r²SCAN+rVV10 gives monoclinic Tl2InUTe4 in P2/m a DOS at EF of 0.28 per eV per atom. r2SCAN gives Mg2NiSn in P63/mmc a DOS at EF of 0.28 per eV per atom. r2SCAN predicts that monoclinic Sr2Ga2Si in C2/m has a DOS at EF of 0.30 per eV per atom. r2SCAN gives YNiSb in P63/mmc a DOS at EF of 0.42 per eV per atom. r2SCAN predicts that tetragonal YGa2Sb in P4/mmm has a DOS at EF of 0.28 per eV per atom. r2SCAN gives cubic MnNiRuGe in F-43m a DOS at EF of 0.27 per eV per atom. r2SCAN predicts that trigonal VMnAlC in P-3m1 has a DOS at EF of 0.45 per eV per atom. r2SCAN gives tetragonal Rb4IrF10 in I4/m a DOS at EF of 0.57 per eV per atom.